F-43m ScNiSb(110)/Pm-3m CsBr(110) stack by r²SCAN+rVV10 → ideal work of separation 0.812 J/m^2, shortest nearest-neighbor distance across the interface 2.81 Å, interfacial dipole 1.92 eV
P63/mmc BN(0001) on P-3m1 Pd3P2S8(0001) by r²SCAN+rVV10 → ideal work of separation 0.13 J/m^2, shortest nearest-neighbor distance across the interface 3.15 Å, interfacial dipole -0.06 eV
P2_1/c As2S3(010)/Pbam PbZrO3(100) stack by r²SCAN+rVV10 → ideal work of separation 0.47 J/m^2, shortest nearest-neighbor distance across the interface 1.83 Å, interfacial dipole 0.97 eV
Pnma YCuS2(100) on Pnma SrTa2O6(101) by r²SCAN+rVV10 → ideal work of separation 0.80 J/m^2, shortest nearest-neighbor distance across the interface 2.29 Å, interfacial dipole 2.48 eV
P6_3/mmc Ti2AlC(0001)/Pm-3m PbTiO3(110) stack by r²SCAN+rVV10 (remark: this method failed a lab check: work of separation) → ideal work of separation 3.72 J/m^2
I4_1/amd Sn(100)/Pnma ThS2(100) stack by r²SCAN+rVV10 (remark: this method failed a lab check: work of separation) → ideal work of separation 0.44 J/m^2
Pa-3 PdAs2(110)/Fd-3m La2Hf2O7(110) stack by r²SCAN+rVV10 (remark: this method failed a lab check: work of separation) → ideal work of separation 0.576 J/m^2
C2/m CuAl(001) on Pa-3 PtAs2(100) by r²SCAN+rVV10 (remark: this method failed a lab check: work of separation) → ideal work of separation 2.05 J/m^2
R-3m CuInO2(11-20)/F-43m NdPdBi(110) stack by r²SCAN+rVV10 → ideal work of separation 1.75 J/m^2, shortest nearest-neighbor distance across the interface 2.26 Å, interfacial dipole 0.21 eV
R-3m GeSb2Te4(0001)/P3_121 BaZnO2(0001) stack by r²SCAN+rVV10 → ideal work of separation 0.585 J/m^2, shortest nearest-neighbor distance across the interface 2.02 Å, interfacial dipole 0.791 eV
Fm-3m NdSe(100)/F-43m ScNiSb(100) stack by r²SCAN+rVV10 (remark: this method failed a lab check: work of separation) → ideal work of separation 2.03 J/m^2
I4/mmm Ba4As2O(001)/Fm-3m SrO(100) stack by r²SCAN+rVV10 → ideal work of separation 0.526 J/m^2, shortest nearest-neighbor distance across the interface 2.71 Å, interfacial dipole 0.762 eV
Pm-3m LaZn(111) on P-4m2 CdZnTe2(001) [zincblende (100)], fit 4 by r²SCAN+rVV10 (remark: this method failed a lab check: work of separation) → ideal work of separation 1.85 J/m^2
P4/nmm LaOCl(001) on F-43m GaAs(110), fit 2 by r²SCAN+rVV10 → ideal work of separation 0.182 J/m^2, shortest nearest-neighbor distance across the interface 3.44 Å, interfacial dipole 0.0663 eV
Fm-3m ThO2(110)/Pm-3m BaSnO3(110) stack, coincidence cell 4 by r²SCAN+rVV10 → ideal work of separation 1.74 J/m^2, shortest nearest-neighbor distance across the interface 2.03 Å, interfacial dipole -1.70 eV
C2/c Lu2SiO5(10-1)/F-43m ZnTe(110) stack by r²SCAN+rVV10 → ideal work of separation 0.35 J/m^2, shortest nearest-neighbor distance across the interface 2.03 Å, interfacial dipole 0.13 eV
interface between Ga(010) and Sr-terminated cubic perovskite-type SrVO3(001) by r²SCAN+rVV10 → ideal work of separation 0.86 J/m^2, work of adhesion (lesser of the work of separation and twice the metal surface energy) 0.86 J/m^2, θc 110 deg
Rh(111) on YF3(111) (β-YF3 structure) by r²SCAN+rVV10 (remark: this method failed a lab check: a work of adhesion's change between two substrates) → ideal work of separation 0.71 J/m^2, work of adhesion (lesser of the work of separation and twice the metal surface energy) 0.71 J/m^2, θc 137 deg
Fm-3m Li2O(111) on F-43m BAs(111)A, fit 2 by r²SCAN+rVV10 → ideal work of separation 1.72 J/m^2, shortest nearest-neighbor distance across the interface 1.56 Å, interfacial dipole -4.08 eV
P2_1/c As2Se3(010)/Cccm SrGa2Te4(010) stack by r²SCAN+rVV10 → ideal work of separation 0.32 J/m^2, shortest nearest-neighbor distance across the interface 3.10 Å, interfacial dipole 0.28 eV
interface between Pb(111) and rock salt-type BaO(001) by r²SCAN+rVV10 (remark: this method failed a lab check: a work of adhesion's change between two substrates) → ideal work of separation 0.560 J/m^2, work of adhesion (lesser of the work of separation and twice the metal surface energy) 0.563 J/m^2, θc 77.9 deg
Cmce P(010) on C2/m HgCdO2(11-1) by r²SCAN+rVV10 → ideal work of separation 0.64 J/m^2, shortest nearest-neighbor distance across the interface 1.51 Å, interfacial dipole -0.47 eV
Fm-3m Au(100)/P2_13 CoSi(100) stack by r²SCAN+rVV10 → ideal work of separation 2.56 J/m^2, shortest nearest-neighbor distance across the interface 2.37 Å, work function difference (Au minus CoSi) 0.521 eV
F-43m GaAs(110)/R-3m KLaS2(10-14) stack by r²SCAN+rVV10 → ideal work of separation 0.44 J/m^2, shortest nearest-neighbor distance across the interface 2.38 Å, interfacial dipole 1.38 eV